AgAl5Se8 (space group P-42m)
functional: r²SCAN+rVV10
remark: without LO-TO splitting
highest phonon wavenumber at q = 0 (without LO–TO splitting): 429 1/cm